Q: What does DFT (r2SCAN) give for BiGaCrO6 (P42nm)?
A: The convex hull distance ΔE_hull is 157 meV/atom, the E_coh per atom is 4.46 eV atom⁻¹, the crystallographic density Dx is 7.19 g cm⁻³ and the E_form (SOC) is -1.554 eV atom⁻¹.

Q: What does r²SCAN+rVV10 give for C10H7ClO (Pna21)?
A: The convex hull distance ΔE_hull is 195 meV/atom, the E_coh per atom is 5.26 eV atom⁻¹ and the crystallographic density Dx is 1.56 g cm⁻³.

Task: estimate the r²SCAN+rVV10 result for RbSrInBr6 (P-31c).
Answer: convex hull distance ΔE_hull 51 meV/atom, E_coh per atom 3.26 eV atom⁻¹ and crystallographic density Dx 3.76 g cm⁻³

Q: What does DFT (r2SCAN) give for CaHAsO4 (P2/c)?
A: The convex hull distance ΔE_hull is 36 meV/atom, the E_coh per atom is 4.64 eV atom⁻¹ and the crystallographic density Dx is 3.61 g cm⁻³.
In the lab, CaHAsO4 (weilite, P-1) shows a density of 3.541 g/cm³ (single crystal, X-ray density).

Task: estimate the DFT (r2SCAN) result for GdIn3S6 (P21/m).
Answer: convex hull distance ΔE_hull 28 meV/atom, E_coh per atom 4.03 eV atom⁻¹ and crystallographic density Dx 5.26 g cm⁻³
When GdIn3S6 (orthorhombic, Pbam) is measured, the density is 4.54 g/cm³ (directly measured density).

Task: estimate the r²SCAN+rVV10 result for C17H15CdNO6 (C2/c).
Answer: convex hull distance ΔE_hull 193 meV/atom, E_coh per atom 5.06 eV atom⁻¹ and crystallographic density Dx 1.96 g cm⁻³

Q: What does DFT (r2SCAN) give for LiHgRhF6 (P-31c)?
A: The convex hull distance ΔE_hull is 0.0 meV/atom, the E_coh per atom is 3.48 eV atom⁻¹, the crystallographic density Dx is 6.11 g cm⁻³ and the E_form (SOC) is -2.058 eV atom⁻¹.

Task: estimate the DFT (r2SCAN) result for MoFeGe (F-43m).
Answer: convex hull distance ΔE_hull 70 meV/atom, E_coh per atom 4.77 eV atom⁻¹ and crystallographic density Dx 8.58 g cm⁻³